1. FeIr4In3 (P4/mmm): r²SCAN volume per atom 16 A^3/atom
2. CaAs₂O₆ (P3̄1m, trigonal), arsenic self-interstitial: r2SCAN with HSE06 band edges trap level Et − Ev (1-/0) 5.15 eV, trap depth Ec − Et (1-/0) 0.56 eV
3. MgZn3W4O16 (P2): r2SCAN shifted to the HSE06 gap n (E ∥ b, λ = 589 nm) 2.17, refractive index at 589 nm at 9° to the c axis 2.27, refractive index at 589 nm nearly parallel to a* 2.31
4. Ag₂Sc₂TiS₆ (P3̄1m, trigonal), hole transport: HSE06+SOC max. power factor/τ (Seebeck magnitude ≥ 100 μV/K, T = 300 K) 27 ×10¹⁰ W/(m K² s)
5. CaYTe₂ (P3̄m1, trigonal): r²SCAN vF (rms) 6.31 10⁵ m/s, Drude plasma frequency for E ∥ a 3.88 eV, plasma frequency ωp along b 3.88 eV, Drude plasma frequency for E ∥ c 0.64 eV
6. bilayer with WSSe on top of Mo₀.₅W₀.₅S₂: r2SCAN+rVV10 with HSE06 band edges barrier height for electrons going from Mo₀.₅W₀.₅S₂ to WSSe 0.646 eV
7. ordered Cd₀.₅Zn₀.₅O (Pmn2₁, orthorhombic), absolute temperature 300 K: r²SCAN phonon frequency below which 50% of the heat is carried for a grain size of 100 nm 68 1/cm, phonon frequency below which 90% of the heat is carried for a grain size of 100 nm 167 1/cm
8. RuGa₂ (Fddd, orthorhombic), interstitial hydrogen atom: HSE trap level Et − Ev (0/1+) 0.58 eV, trap depth Ec − Et (0/1+) 0.00 eV